First-principles data

Formula & Symmetry & Method & Result \\
\hline
RhCoLaSi2 & I-4m2 & r2SCAN meta-GGA & states at the Fermi level 0.54 per eV per atom \\
(010) Be13Cu2Te14 surface & Pm & r2SCAN meta-GGA & surface energy 0.5 J/m2 \\
Ga5IrZr & P4/mmm & r2SCAN meta-GGA & elastic constant (C11) 207 GPa; elastic constant (C12) 59.7 GPa; elastic constant (C13) 94.1 GPa; elastic constant (C33) 206 GPa; elastic constant (C44) 47.3 GPa; elastic constant (C66) 37.5 GPa \\
AuRh3Ca2 & R-3m & r2SCAN meta-GGA & net magnetic moment 0.0 μB/atom \\
Np3CoTl2O12 & C2/m & r2SCAN meta-GGA & formation energy -2.3 eV/atom \\
C14H11BrO2S & P21 & r²SCAN+rVV10 shifted to the HSE06 gap & calculated onset above band gap 0.00 eV; onset of direct absorption at 10 per μm 2.85 eV; direct absorption at 589 nm 0.00 per μm; efficiency of an ideal solar cell 0.5 μm thick by direct absorption 6.4 % \\
SrZrB2O6 & R-3 & r2SCAN meta-GGA & vibrational free energy (50 K) 94 meV/atom; vibrational free energy (100 K) 92 meV/atom; vibrational free energy (200 K) 84 meV/atom; vibrational free energy (298 K) 69 meV/atom; vibrational free energy (600 K) -8 meV/atom; vibrational free energy (1000 K) -160 meV/atom \\
Cu2GeAs2 & I-42d & r2SCAN meta-GGA & reflectance at 589 nm 49.61 %; refractive index at 589 nm 4.968; extinction coefficient at 589 nm 1.955; refractive index at 193 nm 1.602; extinction coefficient at 193 nm 2.412 \\